crystal & space group & method & result \\
\hline
double perovskite barium magnesium tungstate & - & PET-MAD-S 1.6 (machine-learned potential) & unit cell volume (Z = 4) 532.8 Å³ \\
Cu$_{2}$TlS$_{2}$ & I4/mmm & DFT-PBEsol & unit cell volume (Z = 2) 183.0 Å³ \\
Y$_{2}$Ag$_{4}$In$_{3}$ & P$\bar{3}$m1 & DFT-PBEsol & unit cell volume (9 atoms) 187.6 Å³ \\
ordered In$_{0.25}$Al$_{0.75}$Bi & Cm & PET-OMAD-S (machine-learned potential) & unit cell volume (16 atoms) 534.1 Å³; volume per atom 33.38 Å³ \\
monoclinic As$_{2}$Li$_{3}$Lu & C2/m & DFT-PBEsol & unit cell volume 196.5 Å³; number of atoms in the cell 12; volume per atom 16.38 Å³ \\
MgTaN$_{2}$ & R$\bar{3}$m & DFT (r2SCAN) & unit cell volume (hexagonal axes) 124.4 Å³; number of formula units Z 3; volume per atom 10.37 Å³ \\
Pt$_{7}$Te$_{13}$ & P3 & r²SCAN+rVV10 & unit cell volume 520.6 Å³; number of atoms in the cell 20 \\
CsKTe & P4/nmm & PET-OMat-S (machine-learned potential) & unit cell volume 293.9 Å³; number of atoms in the cell 6 \\
monoclinic Al$_{3}$As$_{5}$GaIn & Cm & GFN1-xTB (tight binding) & unit cell volume 455.1 Å³; number of formula units Z 2 \\
Sr$_{2}$As$_{2}$O$_{2}$Te$_{3}$ & C2/m & MACE-MPA-0 (machine-learned potential) & unit cell volume (Z = 2) 476.0 Å³ \\
PdPbI6 & R-3m & BEEF-vdW & unit cell volume (hexagonal axes, Z = 3) 1077 Å³; volume per atom 44.87 Å³ \\
BiCu$_{3}$O$_{2}$(SeO$_{3}$)$_{2}$Cl francisite & - & hybrid DFT (HSE06) & unit cell volume 453.3 Å³; number of formula units Z 2 \\